{"compound": "FrKBrCl", "space_group": "P2/m", "method": "HSE12", "mixing energy relative to FrKCl2 and FrKBr2 in the R-3m structure [meV/atom]": 7.713}